Computed values

formula  symmetry  theory  result
Sr3ScP3  Pnma  r²SCAN+rVV10  n-type DOS effective mass 2.1 m0; NC (300 K) 7.8e+19 cm⁻³; spacing of the two lowest CBs 0.00 eV; mh 2.9 m0; valence-band density-of-states effective mass 5.6 m0; 300 K effective density of valence-band states NV 3.3e+20 cm⁻³
Cl4 Cs1 O1 V1  C2  r²SCAN+rVV10  n-type DOS effective mass 7.6 m0; NC (300 K) 5.3e+20 cm⁻³; spacing of the two lowest CBs 1.39 eV; mh 3.6 m0; valence-band density-of-states effective mass 7.1 m0; 300 K effective density of valence-band states NV 4.8e+20 cm⁻³
Cr2 O14 P4 Ra1  P1̄  r²SCAN+U  n-type DOS effective mass 7.9 m0; NC (300 K) 5.5e+20 cm⁻³; energy of the next same-spin conduction band above the lowest conduction band 0.05 eV; mh 12 m0; valence-band density-of-states effective mass 14 m0; 300 K effective density of valence-band states NV 1.2e+21 cm⁻³
K3NaW2O8  C2/c  r²SCAN  n-type DOS effective mass 2.5 m0; NC (300 K) 9.7e+19 cm⁻³; spacing of the two lowest CBs 0.09 eV; mh 13 m0; valence-band density-of-states effective mass 19 m0; 300 K effective density of valence-band states NV 2e+21 cm⁻³
Ga3 Na2 Sb3  Pnma  r²SCAN+rVV10  n-type DOS effective mass 0.29 m0; NC (300 K) 3.9e+18 cm⁻³; spacing of the two lowest CBs 0.00 eV; mh 0.31 m0; valence-band density-of-states effective mass 0.34 m0; 300 K effective density of valence-band states NV 5e+18 cm⁻³
Br4 Cr1 K2  P4/mmm  r²SCAN+U+rVV10  n-type DOS effective mass 5.9 m0; NC (300 K) 3.6e+20 cm⁻³; energy of the next same-spin conduction band above the lowest conduction band 0.95 eV; mh 20 m0; valence-band density-of-states effective mass 16 m0; 300 K effective density of valence-band states NV 1.6e+21 cm⁻³
BaMgCdAs2  P3m1  r²SCAN+rVV10  n-type DOS effective mass 0.12 m0; NC (300 K) 1e+18 cm⁻³; spacing of the two lowest CBs 0.91 eV; mh 0.42 m0; valence-band density-of-states effective mass 0.85 m0; 300 K effective density of valence-band states NV 2e+19 cm⁻³
NiV₂O₆ (nickel(II) metavanadate)  C2/m  r²SCAN+U  n-type DOS effective mass 11 m0; NC (300 K) 9.1e+20 cm⁻³; energy of the next same-spin conduction band above the lowest conduction band 0.00 eV; mh 3.8 m0; valence-band density-of-states effective mass 6.6 m0; 300 K effective density of valence-band states NV 4.3e+20 cm⁻³
Ag2 Cr3 S8 Ta1  P1  r²SCAN  n-type DOS effective mass 6.6 m0; NC (300 K) 4.2e+20 cm⁻³; energy of the next same-spin conduction band above the lowest conduction band 0.07 eV; mh 2.2 m0; valence-band density-of-states effective mass 2.7 m0; 300 K effective density of valence-band states NV 1.1e+20 cm⁻³
O7 P2 W1  P2₁  r²SCAN+U  n-type DOS effective mass 7.8 m0; NC (300 K) 5.4e+20 cm⁻³; energy of the next same-spin conduction band above the lowest conduction band 0.00 eV; separation between the spin-up and spin-down conduction band minima 0.99 eV; mh 11 m0; valence-band density-of-states effective mass 7.2 m0
Tl2RuF6  C2/m  r²SCAN  n-type DOS effective mass 18 m0; NC (300 K) 1.9e+21 cm⁻³; energy of the next same-spin conduction band above the lowest conduction band 0.01 eV; mh 26 m0; valence-band density-of-states effective mass 13 m0; 300 K effective density of valence-band states NV 1.2e+21 cm⁻³
TlAg2VS4  I-42m  r²SCAN  n-type DOS effective mass 0.69 m0; NC (300 K) 1.4e+19 cm⁻³; spacing of the two lowest CBs 1.16 eV; mh 0.38 m0; valence-band density-of-states effective mass 0.93 m0; 300 K effective density of valence-band states NV 2.3e+19 cm⁻³
C₁₀H₉BrN₄OS  P1̄  r²SCAN+rVV10  n-type DOS effective mass 7.4 m0; NC (300 K) 5e+20 cm⁻³; spacing of the two lowest CBs 0.09 eV; mh 14 m0; valence-band density-of-states effective mass 9.8 m0; 300 K effective density of valence-band states NV 7.6e+20 cm⁻³
As4 Mg1 Sn2 Zn1  I4̄  r²SCAN+rVV10  n-type DOS effective mass 0.058 m0; NC (300 K) 3.5e+17 cm⁻³; spacing of the two lowest CBs 0.87 eV; mh 0.45 m0; valence-band density-of-states effective mass 0.89 m0; 300 K effective density of valence-band states NV 2.1e+19 cm⁻³
Cs1 Rb1 S1  P4/nmm  r²SCAN+rVV10  n-type DOS effective mass 0.36 m0; NC (300 K) 5.5e+18 cm⁻³; spacing of the two lowest CBs 0.58 eV; mh 3.4 m0; valence-band density-of-states effective mass 8.4 m0; 300 K effective density of valence-band states NV 6.1e+20 cm⁻³
Na2NiV2O4F6·2H2O  P21/c  r²SCAN+U  n-type DOS effective mass 4.6 m0; NC (300 K) 2.5e+20 cm⁻³; energy of the next same-spin conduction band above the lowest conduction band 0.00 eV; separation between the spin-up and spin-down conduction band minima 0.05 eV; mh 4.8 m0; valence-band density-of-states effective mass 5.7 m0